Simulation summary

r²SCAN run on V5Mn2Zn3 (space group P4/mmm, tetragonal) finished: volume = 13.8 Å³ per atom
rVV10 run on C3H3BrN2O3 (space group P21/m, monoclinic) finished: lowest optical phonon at the zone centre (negative if imaginary) = 38.77 cm⁻¹